Simulation summary

CuNiPtSc (Pmmm) by PBEsol+DMFT → electronic heat capacity coefficient γ 2.652 mJ/(mol K²)
La2AsS (P4/mmm) by r²SCAN → entropy at 298.15 K 145.64 J/(mol K)
Co2P (Fm-3m) by PBEsol, harmonic → ratio of the lowest phonon gap's upper edge to its lower (1 if there is no gap) by PBEsol 1.3, zero-point energy by PBEsol 53.9 meV per atom, vibrational entropy at 298 K by PBEsol 61.8 J/(mol K), harmonic heat capacity per volume at 298 K by PBEsol 3.16 MJ/(m³·K); vs expt.: Co2P (rhomb, Pnma): standard entropy = 77.4 J/(mol K) (298 K)
Ni7Y3As4 (C2/m) by r²SCAN → energy above hull 79 meV/atom, cohesive energy 4.80 eV/atom, states at Fermi level 0.61 per eV per atom, unenhanced Sommerfeld coefficient 20.3 mJ/(mol K²), density 7.69 g/cm³
beta-Cr2N (P-31m), at 4 GPa by PBEsol+DMFT → electronic heat capacity coefficient γ 12.186 mJ/(mol K²)
VTi5C3 (Cmmm) by r²SCAN → energy above hull 58 meV/atom, cohesive energy 6.36 eV/atom, states at Fermi level 0.56 per eV per atom, unenhanced Sommerfeld coefficient 11.97 mJ/(mol K²), density 4.72 g/cm³
FeTiAs (P-62m) by r²SCAN → energy above hull 28 meV/atom, cohesive energy 4.75 eV/atom, states at Fermi level 0.48 per eV per atom, unenhanced Sommerfeld coefficient 3.39 mJ/(mol K²), density 7.11 g/cm³
Ga2CoMgBa (P4/mmm) by PBEsol+DMFT → electronic heat capacity coefficient γ 10.225 mJ/(mol K²)
L12 Pd3Ti by PBEsol+DMFT → electronic heat capacity coefficient γ 3.952 mJ/(mol K²)
NaNiS2O8 (C2/m) by r2SCAN+U → energy above hull 57 meV/atom, states at Fermi level 0.22 per eV per atom, unenhanced Sommerfeld coefficient 6.4 mJ/(mol K²), density 3.17 g/cm³
SrMgGe2 (Pnma) by r²SCAN → energy above hull 43 meV/atom, cohesive energy 3.32 eV/atom, states at Fermi level 0.26 per eV per atom, unenhanced Sommerfeld coefficient 2.40 mJ/(mol K²), density 4.45 g/cm³
In2Hf (Cmcm) by r²SCAN → energy above hull 75 meV/atom, cohesive energy 3.90 eV/atom, states at Fermi level 0.58 per eV per atom, unenhanced Sommerfeld coefficient 4.08 mJ/(mol K²), density 10.18 g/cm³, formation energy with spin-orbit coupling -0.182 eV/atom
V5Nb (P2/m) by PBEsol+DMFT → electronic heat capacity coefficient γ 30.798 mJ/(mol K²)
Ru3CoSc4 (I4/mmm) by r²SCAN → energy above hull 8 meV/atom, cohesive energy 5.47 eV/atom, states at Fermi level 0.65 per eV per atom, unenhanced Sommerfeld coefficient 12.32 mJ/(mol K²), density 6.95 g/cm³
Co7Fe3 (C2/m) by r²SCAN → energy above hull 17 meV/atom, cohesive energy 4.82 eV/atom, states at Fermi level 0.71 per eV per atom, unenhanced Sommerfeld coefficient 16.6 mJ/(mol K²), density 8.57 g/cm³
CuLaBaTe3 (Pnma) by r2SCAN+rVV10 → vibrational entropy (50 K) 52.2 J/(mol K), vibrational entropy (100 K) 126.6 J/(mol K), vibrational entropy (200 K) 221.4 J/(mol K), vibrational entropy (298 K) 279.0 J/(mol K), vibrational entropy (600 K) 382.8 J/(mol K), vibrational entropy (1000 K) 459.0 J/(mol K)
Al7ZnLa2 (P4mm) by r²SCAN → energy above hull 3 meV/atom, cohesive energy 3.87 eV/atom, states at Fermi level 0.47 per eV per atom, unenhanced Sommerfeld coefficient 11.1 mJ/(mol K²), density 4.25 g/cm³
gamma-MoC by r2SCAN, harmonic, at constant volume → harmonic heat capacity at 298 K by r2SCAN 34.4 J/(mol K); vs expt.: MoC (phase not stated): heat capacity = 30.88 J/(mol K) (298.15 K)
Chevrel-phase Mo6MnSe8 by r²SCAN → energy above hull 40 meV/atom, cohesive energy 4.42 eV/atom, states at Fermi level 0.39 per eV per atom, unenhanced Sommerfeld coefficient 13.8 mJ/(mol K²), density 6.80 g/cm³
Hf5NbC3 (P31m) by PBEsol+DMFT → electronic heat capacity coefficient γ 19.305 mJ/(mol K²)
AlPtV6 (Pm-3) by r²SCAN → energy above hull 37 meV/atom, cohesive energy 5.02 eV/atom, states at Fermi level 1.04 per eV per atom, unenhanced Sommerfeld coefficient 19.68 mJ/(mol K²), density 8.04 g/cm³, formation energy with spin-orbit coupling -0.368 eV/atom
V6NS2 (C2/m) by r²SCAN → energy above hull 147 meV/atom, cohesive energy 5.11 eV/atom, states at Fermi level 0.71 per eV per atom, unenhanced Sommerfeld coefficient 15.12 mJ/(mol K²), density 5.98 g/cm³
AlCu4Ti (Cmmm) by r²SCAN → energy above hull 4 meV/atom, cohesive energy 4.20 eV/atom, states at Fermi level 0.31 per eV per atom, unenhanced Sommerfeld coefficient 4.38 mJ/(mol K²), density 7.20 g/cm³
Sn2AuFr (Cmcm) by r²SCAN → energy above hull 0.0 meV/atom, states at Fermi level 0.19 per eV per atom, unenhanced Sommerfeld coefficient 1.76 mJ/(mol K²), density 7.97 g/cm³, formation energy with spin-orbit coupling -0.315 eV/atom